HgZnSe2 (space group Ibam); DFT (r2SCAN); cell volume 409.8 Å³; number of formula units Z 4
Al5O3N3 (space group Pmm2); DFT (r2SCAN); unit cell volume (11 atoms) 124.1 Å³
Be2F7MgRb (space group R-3m); DFT (r2SCAN); unit cell volume (hexagonal axes, Z = 6) 970.9 Å³
O4SiV2 (space group Pmma); r2SCAN+U; conventional cell volume 147.7 Å³; number of atoms in the cell 14; volume per atom 10.55 Å³
MgSn2ZnTe4 (space group P2/m); DFT (r2SCAN); unit-cell volume 228.8 Å³; number of formula units Z 1
C3S8 (space group P-1); rev-vdW-DF2; cell volume (Z = 2) 439.5 Å³; volume per atom 19.98 Å³
Ge2PbSi (space group P3m1); DFT (PBEsol); volume of the unit cell 104.2 Å³; number of formula units Z 1
La4C2TeCl2 (space group P-3m1); r2SCAN+D4; unit cell volume 240.3 Å³; number of formula units Z 1
BFeNdNi3 (space group P6/mmm); DFT (r2SCAN); volume of the unit cell (24 atoms) 312.0 Å³; volume per atom 13.00 Å³
BrMg2P (space group P3m1); PET-MAD-S 1.6 (machine-learned potential); unit cell volume (4 atoms) 91.46 Å³; volume per atom 22.87 Å³
NaCd2AlTe4 (space group I-42m); hybrid DFT (HSE06); volume of the conventional unit cell 557.3 Å³; number of formula units Z 2
ScSbS3 (space group Pnma); DFT (r2SCAN); unit cell volume 473.6 Å³; number of formula units Z 4; volume per atom 23.68 Å³
NbV5W4 (space group P4/mmm); DFT (LDA); cell volume (10 atoms) 140.9 Å³
cubic perovskite lead metastannate; DFT (LDA); conventional cell volume (Z = 1) 66.90 Å³
LiMgPdSb (space group F-43m); DFT (r2SCAN); unit cell volume (16 atoms) 275.0 Å³; volume per atom 17.19 Å³
B2 MgY (space group Pm-3m); DFT (LDA); cell volume V 50.85 Å³; number of atoms in the cell 2; volume per atom 25.43 Å³
CaO4Zn3 (space group R3m); SevenNet-l3i5 (machine-learned potential); volume of the unit cell (hexagonal axes, Z = 3) 327.6 Å³; volume per atom 13.65 Å³
F2FeO3Ru (space group C2); DFT (r2SCAN); cell volume V 307.7 Å³; number of formula units Z 4
GeO8Si3 (space group C2); optB88-vdW; unit cell volume 333.6 Å³; number of atoms in the cell 24; volume per atom 13.90 Å³
LiNi4O8 (space group C2/m); r2SCAN+U; unit cell volume (26 atoms) 264.7 Å³
AlCl2O6P2Rb (space group P-3m1); DFT (r2SCAN); unit-cell volume (12 atoms) 218.4 Å³; volume per atom 18.20 Å³
Cl6MoTl2 (space group Fm-3m); DFT (PBEsol); unit cell volume 910.4 Å³; number of formula units Z 4
LuNaSe2 (space group R-3m); DFT (r2SCAN); cell volume V (hexagonal axes) 294.5 Å³; number of formula units Z 3
IrRuSe6Sr (space group P312); PET-OMat-S (machine-learned potential); volume of the conventional unit cell (Z = 1) 215.2 Å³